Computed values

crystal, symmetry, functional, remark, result
NbTi₄Ge₃, I4/mcm, r2SCAN meta-GGA, -, energy above hull 40 meV/atom; cohesive energy 5.28 eV/atom; states at Fermi level 0.67 per eV per atom; unenhanced Sommerfeld coefficient 12.56 mJ/(mol K²); density 6.47 g/cm³
Ba₃Ge₆O₉N₄, P3, r2SCAN meta-GGA, -, vibrational entropy (50 K) 51 J/(mol K); vibrational entropy (100 K) 152 J/(mol K); vibrational entropy (200 K) 339 J/(mol K); vibrational entropy (298 K) 486 J/(mol K); vibrational entropy (600 K) 805 J/(mol K); vibrational entropy (1000 K) 1069 J/(mol K)
OsIrTlO₆, Imma, r2SCAN meta-GGA, -, energy above hull 62 meV/atom; cohesive energy 4.78 eV/atom; states at Fermi level 0.50 per eV per atom; unenhanced Sommerfeld coefficient 10.62 mJ/(mol K²); density 8.91 g/cm³; formation energy with spin-orbit coupling -0.957 eV/atom
RhCaCl₆, R3̄, PBEsol+DMFT, -, electronic heat capacity coefficient γ 32.016 mJ/(mol K²)
Pt₂NbSSe₅, P3m1, PBEsol+DMFT, -, electronic heat capacity coefficient γ 8.100 mJ/(mol K²)
amorphous Ni50W28B22, -, r2SCAN meta-GGA, a learned potential made the glass, vibrational entropy at 300 K 3.28 k_B per atom; zero-point energy 47.0 meV/atom
YScRuIr, F-43m, r2SCAN meta-GGA, -, energy above hull 58 meV/atom; cohesive energy 6.11 eV/atom; states at Fermi level 0.44 per eV per atom; unenhanced Sommerfeld coefficient 4.12 mJ/(mol K²); density 9.85 g/cm³; formation energy with spin-orbit coupling -0.703 eV/atom
Co₅NdP₃, Pnma, r2SCAN meta-GGA, -, energy above hull 0.0 meV/atom; states at Fermi level 0.25 per eV per atom; unenhanced Sommerfeld coefficient 5.22 mJ/(mol K²); density 7.87 g/cm³; net moment without 4f moments 0.00 μB per formula unit